DFT results

Calculations on Ga$_{3}$LiCs$_{2}$F$_{12}$ (#166) with r2SCAN meta-GGA yield a Ga–F nearest-neighbor distance of 1.82 Å, a Li–F nearest-neighbor distance of 2.03 Å and a Cs–F nearest-neighbor distance of 3.08 Å. With rev-vdW-DF2, we obtain for InSbSe (#6) an exfoliation energy (E$_{exf}$) of 16.6 meV/Å^2. Calculations on Al$_{3}$GaAs$_{2}$PSb (#6) with M11 yield a calculated smallest direct gap of 4.991 eV. Calculations on Ni$_{2}$Si (#189) with r2SCAN meta-GGA yield a Ni–Si nearest-neighbor distance of 2.28 Å. With r²SCAN+U, we obtain for WMnO₄ (P2/c) a conduction-band density-of-states effective mass of 4.9 m_0, an electron effective density of states (Nc) at 300 K of 2.7e+20 cm⁻³, a spacing of the two lowest conduction bands in the spin channel of the CBM of 0.03 eV, a valence-band hole effective mass of 5.1 m_0, a hole DOS effective mass of 8.7 m_0 and an effective density of states in the valence band at 300 K of 6.5e+20 cm⁻³. With r²SCAN+rVV10, we obtain for the (101) surface of AlCd$_{2}$AgSe$_{4}$ (#121) a surface energy γ of 0.52 J/m^2. With r2SCAN meta-GGA, we obtain for Pd$_{6}$HfMg$_{5}$ (#71) an absorption cross section per unit volume of a small sphere in water from 400 to 700 nm of 25 μm²/μm³ and an absorption cross section per unit volume of a small sphere in water from 700 to 1350 nm of 4.0 μm²/μm³. With r²SCAN+rVV10 with HSE06 band edges, we obtain for F-43m beryllium telluride (110) on top of I4$_{1}$/amd BaCu$_{2}$O$_{2}$(101), coincidence cell 3 a valence-band offset (BeTe minus BaCu$_{2}$O$_{2}$) of -0.561 eV and a conduction-band offset (BeTe minus BaCu$_{2}$O$_{2}$) of -0.762 eV. Calculations on La3Cu4Sb4O2 (I4/mmm) with r2SCAN meta-GGA yield a density of states at the Fermi level with spin-orbit coupling of 0.25 per eV per atom. With HSE06 with spin–orbit coupling, we obtain for p-type carriers in AuTe₂I (Pmma, no. 51) a Seebeck coefficient at 900 K and a carrier concentration of 1e+18 cm⁻³ of 18 uV/K, a Seebeck coefficient at 900 K and a carrier concentration of 1e+19 cm⁻³ of 20 uV/K, a Seebeck coefficient at 900 K and a carrier concentration of 1e+20 cm⁻³ of 38 uV/K and a Seebeck coefficient at 900 K and a carrier concentration of 1e+21 cm⁻³ of 49 uV/K. With r2SCAN meta-GGA, we obtain for GaCuPdLa (#160) a number of electrons in occupied 3d states per Cu atom of 9.7, a normalized first moment of the occupied Cu 3d projected density of states about E$_{F}$ of -3.30 eV, a number of electrons in occupied 4s states per Ga atom of 1.2, a normalized first moment of the occupied Ga 4s projected density of states about E$_{F}$ of -6.86 eV, a number of electrons in occupied 4p states per Ga atom of 2.4 and a normalized first moment of the occupied Ga 4p projected density of states about E$_{F}$ of -2.60 eV. Calculations on Fm-3m calcium(111) on a Fm-3m thorium dioxide (111) substrate, coincidence cell 2 with r²SCAN+rVV10 (remark: this method failed a lab check: work of separation) yield a work of separation W$_{sep}$ of 1.05 J/m^2. Calculations on p-type conduction in rock-salt BaO (#225) with r²SCAN with spin–orbit coupling yield a maximum power factor divided by relaxation time at 300 K of 29 ×10¹⁰ W/(m K² s), a maximum power factor divided by relaxation time at 600 K of 80 ×10¹⁰ W/(m K² s) and a maximum power factor divided by relaxation time at 900 K of 130 ×10¹⁰ W/(m K² s). With r²SCAN+U, we obtain for Mo$_{6}$Fe$_{4}$Mg$_{3}$O$_{24}$ (#2) an E$_{hull}$ of 75 meV/atom and a calculated density of 4.31 g cm⁻³. Calculations on Sc2Pd3Sn2 (R3m) with r2SCAN meta-GGA yield a R(450 nm) of 38 %, a R(550 nm) of 44 %, a R(633 nm) of 52 % and a R(650 nm) of 51 %. With r²SCAN+U, we obtain for the (31-1) surface of MnMgY$_{2}$O$_{6}$ (#12) (outermost layer 2 O, subsurface O) a calculated electronic band gap of the surface of 1.86 eV.